platinum tin molybdenum selenide (PtSnMoSe6) (P3m1)
functional: r²SCAN+rVV10
unit cell volume (9 atoms): 206.6 Å³

MoSi2-type Hf2Cu
functional: GGA-PBE
conventional cell volume: 112.9 Å³
number of atoms in the cell: 6
volume per atom: 18.81 Å³

antiperovskite Ho3AlC
functional: r²SCAN
unit cell volume (5 atoms): 113.3 Å³
volume per atom: 22.66 Å³

barium iridium silver nitride (Ba2IrAgN) (P4/mmm)
functional: LDA
cell volume V: 118.5 Å³
number of atoms in the cell: 5

Ti2Co3Ag (R-3m)
functional: GGA-PBE
cell volume (hexagonal axes): 251.2 Å³
number of atoms in the cell: 18

CoNiW2As4 (P-3m1)
functional: SevenNet-l3i5 (machine-learned potential)
volume of the conventional unit cell (Z = 1): 122.2 Å³

ordered W0.625Mo0.375 (P4/mmm)
functional: EAM (force field)
unit cell volume (8 atoms): 127.1 Å³

SrSc2ZrO6 (R32)
functional: LDA
cell volume (hexagonal axes): 361.9 Å³
number of formula units Z: 3

InGaAsSb (P3m1)
functional: LAK
unit-cell volume: 121.5 Å³
number of formula units Z: 1

Sc2Si4O11 (P-1)
functional: r²SCAN+D3(BJ)
conventional cell volume (17 atoms): 242.7 Å³

rhombohedral Bi2Te3 (R-3m)
functional: PET-MAD (a learned potential that was trained on r²SCAN), at its own relaxed structure and not DFT's
unit cell volume (hexagonal axes): 543.4 Å³
number of atoms in the cell: 15

Y2Rh2Zn (C2/c)
functional: MACE-MPA-0 (machine-learned potential)
unit cell volume (20 atoms): 406.8 Å³
volume per atom: 20.34 Å³

ordered Ge0.25Si0.75 (P2/m)
functional: r²SCAN
volume of the unit cell (8 atoms): 165.8 Å³

palladium silver sulfide (Pd2AgS4) (P2/m)
functional: MACE-MPA-0 (machine-learned potential)
volume of the conventional unit cell (14 atoms): 276.1 Å³
volume per atom: 19.72 Å³

yttrium zinc silicide (Y4ZnSi3) (Pmm2)
functional: r²SCAN
volume of the conventional unit cell: 178.6 Å³
number of formula units Z: 1
volume per atom: 22.33 Å³

Fr3Cs2AgSbP (R3m)
functional: r²SCAN
volume of the unit cell (hexagonal axes, 24 atoms): 1055 Å³

gallium indium nitride (Ga3InN4) (P3m1)
functional: PET-MAD-S 1.6 (machine-learned potential)
cell volume: 99.10 Å³
number of formula units Z: 1

LiGdAg8Cd2Ge4Te8Se8 (C2)
functional: r²SCAN+rVV10
conventional cell volume (Z = 2): 1836 Å³

příbramite (CuSbSe2) (Pnma)
functional: HSE06+D3
cell volume (16 atoms): 363.2 Å³

Pd3IrGeSi3 (R3)
functional: GGA-PBEsol
conventional cell volume (hexagonal axes): 336.8 Å³
number of formula units Z: 3

BaLaH2OCl (P4/nmm)
functional: r²SCAN+rVV10
unit cell volume: 230.6 Å³
number of formula units Z: 2

chromium zirconium tantalum oxide (CrZrTaO6) (P42nm)
functional: r²SCAN+U
unit-cell volume: 207.5 Å³
number of atoms in the cell: 18

Fr5HF4 (I4/m)
functional: PET-MAD-S 1.6 (machine-learned potential)
volume of the unit cell (20 atoms): 604.2 Å³
volume per atom: 30.21 Å³

manganese cobalt nitride (Mn4Co4N) (P4/mmm)
functional: r²SCAN
unit-cell volume: 100.4 Å³
number of formula units Z: 1